Calculated properties

At the r2SCAN+U level, VO<sub>2</sub> (space group Pbca) shows an energy above hull of 6 meV/atom and a density of 4.47 g/cm³. Experimentally, VO2 (monoclinic, P21/c) has a density of 4.65 g/cm³ (X-ray density).

At the DFT-r2SCAN level, EuSi(PO<sub>4</sub>)<sub>2</sub> (space group C2/m) shows an energy above hull of 32 meV/atom, a cohesive energy of 5.81 eV/atom and a density of 4.39 g/cm³.

According to r2SCAN+rVV10, Na<sub>2</sub>CdPaSe<sub>4</sub> (space group P2/m) has an energy above hull of 32 meV/atom, a cohesive energy of 3.99 eV/atom, a density of 5.81 g/cm³ and a formation energy with spin-orbit coupling of -1.332 eV/atom.

At the DFT-r2SCAN level, Ag2CdSiS4 (space group I-42m) shows an energy above hull of 14 meV/atom, a cohesive energy of 3.47 eV/atom and a density of 4.51 g/cm³.

According to r2SCAN+rVV10, Rb<sub>2</sub>BiAuCl<sub>6</sub> (space group P1) has an energy above hull of 74 meV/atom, a cohesive energy of 3.06 eV/atom, a density of 4.22 g/cm³ and a formation energy with spin-orbit coupling of -1.426 eV/atom.

At the DFT-r2SCAN level, Rb<sub>2</sub>CaTa<sub>2</sub>O<sub>7</sub> (space group I4/mmm) shows an energy above hull of 0.0 meV/atom, a cohesive energy of 6.23 eV/atom, a density of 6.39 g/cm³ and a formation energy with spin-orbit coupling of -2.943 eV/atom.

According to r2SCAN+rVV10, C<sub>10</sub>H<sub>11</sub>BrN<sub>3</sub>O<sub>3</sub>Re (space group P-1) has an energy above hull of 192 meV/atom, a cohesive energy of 4.98 eV/atom, a density of 2.57 g/cm³ and a formation energy with spin-orbit coupling of -0.309 eV/atom.

According to DFT-r2SCAN, Ba<sub>8</sub>Sr (space group Cmcm) has an energy above hull of 0.0 meV/atom, a cohesive energy of 2.08 eV/atom and a density of 3.32 g/cm³.